Within SCAN, orthorhombic MnB₄ in Immm is found to have a net magnetic moment μ of 0.13 Bohr magnetons per atom.
Within LDA (VWN), trigonal TiMnTe₄ in P-3m1 is found to have an electronic density of states near the Fermi level (within about 0.2 eV) of 0.625 states/eV per atom, a spin polarization ratio near the Fermi energy of -26.65 % and a maximum local spin moment of 2.732 Bohr magnetons.
an Ir₂P (110) (Fm-3m)/La₂Zr₂O₇ (110) (Fd-3m) junction was studied in r2SCAN+rVV10 (remark: this method failed a lab check: work of separation), where its work of interfacial separation equals 1.05 J/m^2.
Te vacancy in MgCdTe2 in Pmn21 (site 2a at 0 0.41 0.88) was studied in DD-RSH-CAM (remark: further charges may be stable), where its (0/2+) charge transition level above the VBM equals 1.41 eV, its (0/2+) charge transition level below the CBM equals 1.50 eV, its (2-/0) charge transition level above the VBM equals 2.40 eV and its (2-/0) charge transition level below the CBM equals 0.50 eV.
Within r²SCAN, tetragonal CrNi₂Ir in P4/mmm is found to have a C11 of 341 GPa, a C12 of 157 GPa, a C13 of 172 GPa, a C33 of 335 GPa, a C44 of 178 GPa and a C66 of 134 GPa.
Within r2SCAN+rVV10, monoclinic La₆P₃SeS₂ in C2/m is found to have a Re(ε) at 633 nm of 4.3 and an imaginary part of the dielectric function at 633 nm of 0.77.
Within rev-vdW-DF2, rhombohedral K₃Zn₂As₂ in R-3m is found to have an interlayer sliding barrier of 0.34 meV/Å² and a sliding barrier ΔE_slide (larger value if there are two inequivalent gaps) of 0.34 meV/Å².
tetragonal Ag₂S in P4/nmm was studied in r²SCAN, where its effective mass of electrons equals 0.21 m_0. When Ag2S (β) is measured, the electron mass is 0.23 m_e.
Within r2SCAN + spin-orbit coupling, orthorhombic CsLuF₄ in Cmcm is found to have a spin splitting of the valence band of 0.00 meV, a spin-splitting coefficient αVB of 0.00 eV Å, a conduction-electron spin splitting of 0.00 meV and a linear spin-splitting coefficient of the conduction band of 0.00 eV Å.
Within r2SCAN+rVV10, a Mo₂N (001) (I4₁/amd)/AgScO₂ (01-12) (R-3m) junction is found to have a shortest interfacial contact distance of 2.08 angstrom and an interface dipole potential of 0.249 eV.
Within r²SCAN, AgTi2S4 in Fd-3m is found to have an interband ε2 at 3 eV of 7.4 and an interband ε2 at 5 eV of 9.5.
triclinic C₁₈H₉N₅ in P-1 was studied in r2SCAN+rVV10, where its formation enthalpy equals 0.13 eV per atom.
Within r²SCAN, tetragonal Pd₅SnBi in P4/mmm is found to have a Pd 4d partial density of states at the Fermi level per eV per Pd atom of 0.28, a Sn 5s partial density of states at the Fermi level per eV per Sn atom of 0.11, a Sn 5p partial density of states at the Fermi level per eV per Sn atom of 0.18, a Bi 6s partial density of states at the Fermi level per eV per Bi atom of 0.042 and a Bi 6p partial density of states at the Fermi level per eV per Bi atom of 0.74.
rhombohedral PbCd₂NpO₆ in R3 was studied in HSE06, where its computed min. direct gap equals 2.95 eV.
Within r2SCAN+rVV10, AlS in R-3m is found to have a C11 of 114 GPa, a C12 of 34.1 GPa, a C13 of 10.4 GPa, a C33 of 35.9 GPa, a C44 of 9.5 GPa and a C14 of 0.9 GPa.
Within r²SCAN, NiAs-type PtBi in P63/mmc is found to have a superconducting transition temperature for μ* = 0.10 of 1.2 K and a superconducting transition temperature for μ* = 0.16 of 0.40 K.
Within r2SCAN+rVV10 shifted to the HSE06 gap, trigonal CoNbTe₂ in P3m1 is found to have a static refractive index n(0) of 3.99, an electronic contribution to the dielectric constant of 15.9, an optical constant n at 589 nm of 4.04, a double refraction at long wavelengths of 0.663, a refractive-index anisotropy at 589 nm of 0.891 and a photon energy at which the direct absorption coefficient reaches 1 μm⁻¹ of 1.26 eV.
Within r2SCAN+rVV10, trigonal RbTbCdBr₆ in P-31c (remark: 4f levels left out) is found to have a formation energy relative to the convex hull of 36 meV/atom and a crystal density of 4.25 g/cc.
MoSiGe in P3212 was studied in HSE06, where its effective mass of electrons equals 0.45 m_0.
Within r2SCAN+U, MnGe2F6 in P21/c is found to have a valence-band separation Ev1 − Ev2 within the VBM spin channel of 0.21 eV.
tetragonal La₂RuSe in P4mm was studied in r2SCAN+rVV10, where its electric field gradient (EFG) Vzz at ruthenium nuclei equals 5.21 ×10²¹ V/m², its ruthenium electric field gradient (EFG) asymmetry parameter equals 0.00, its unsigned quadrupole coupling constant (QCC) of Ru equals 57.9 MHz, its highest Ru NQR frequency equals 17.4 MHz, its electric field gradient (EFG) Vzz at selenium nuclei equals -4.79 ×10²¹ V/m² and its selenium electric field gradient (EFG) asymmetry parameter equals 0.00.
tetragonal Y₂ZrN₃ in I4/mmm was studied in r²SCAN, where its Y 4d PDOS per atom integrated over occupied states equals 1.5, its mean energy of the filled yttrium 4d states measured from the Fermi level equals -3.82 eV, its Zr 4d PDOS per atom integrated over occupied states equals 2.3, its mean energy of the filled zirconium 4d states measured from the Fermi level equals -3.96 eV, its N 2p PDOS per atom integrated over occupied states equals 4.2 and its mean energy of the filled nitrogen 2p states measured from the Fermi level equals -3.98 eV.
monoclinic K₂Cu₂GeS₄ in P2/c was studied in r2SCAN + spin-orbit coupling, where its undoped electrical conductivity over relaxation time at 900 K equals 0.00026 ×10¹⁸ per Ω m s.
Within r²SCAN, orthorhombic Ba₂PtZn in Amm2 is found to have an electric field gradient (EFG) Vzz at zinc nuclei of 5.97 ×10²¹ V/m², a zinc electric field gradient (EFG) asymmetry parameter of 0.77, an unsigned quadrupole coupling constant (QCC) of Zn of 17.6 MHz and a highest Zn NQR frequency of 4.84 MHz.